Simulation summary

According to PBEsol, LuMoC2 (space group P63/mmc) has a bulk modulus of 246 GPa.

According to r2SCAN+rVV10, Ta2RhS6 (space group C2/m) has a bulk modulus of 50 GPa.

At the r²SCAN level, TiAu4Al (space group C2/m) shows a bulk modulus of 159 GPa.

According to PBEsol, Tc4GeSi (space group P4/mmm) has a bulk modulus of 284 GPa.

At the r2SCAN+rVV10 level, BiZr2O2 (space group I4/mmm) shows a bulk modulus of 147 GPa.

At the PBEsol level, delta′-Ti2N (space group I41/amd) shows a bulk modulus of 194 GPa.

According to r²SCAN, LaIrPN (space group P4/nmm) has a bulk modulus of 185 GPa.

According to MACE-MPA-0 (machine-learned potential), AgAlSnTe4 (space group I-4) has a bulk modulus of 25 GPa.

At the PET-OMat-S (machine-learned potential) level, Ce4PdPtN4 (space group Cmmm) shows a bulk modulus of 134 GPa.

At the r²SCAN level, YZrF7 (space group P21) shows a bulk modulus of 52 GPa.

According to r²SCAN, LaNbSi (space group P4/nmm) has a bulk modulus of 71 GPa.

According to PBEsol, TiIrRhAl (space group I-4m2) has a bulk modulus of 234 GPa.

At the r²SCAN level, Th3MnSi5 (space group P-62c) shows a bulk modulus of 112 GPa.

According to r²SCAN, ScIn5GaAl5O18 (space group Cm) has a bulk modulus of 162 GPa.

According to r²SCAN, BaAuSn (space group P-6m2) has a bulk modulus of 42 GPa.

According to r²SCAN, TiVGaN (space group P-3m1) has a bulk modulus of 182 GPa.

At the r2SCAN+U level, MgMo2O4 (space group Fd-3m) shows a bulk modulus of 158 GPa.

According to r²SCAN, Pd5B (space group P21/c) has a bulk modulus of 173 GPa.

According to r²SCAN, AcOBr (space group P4/nmm) has a bulk modulus of 55 GPa.

According to r²SCAN, shandite-type Ni3Pb2Se2 (space group R-3m) has a bulk modulus of 66 GPa.

At the MACE-MPA-0 (machine-learned potential) level, CuPt2NiAl4 (space group Pmmm) (remark: doubtful: it relaxed to a cell whose proportions differ from the given one's by over 8%) shows a bulk modulus of 173 GPa.

At the r²SCAN level, Hf2Pd (space group I4/mmm) shows a bulk modulus of 144 GPa.

According to r2SCAN+U, CsFeF3 (space group C2/c) has a bulk modulus of 57 GPa.

At the r²SCAN level, SrZn2GaSi (space group I4mm) shows a bulk modulus of 67 GPa.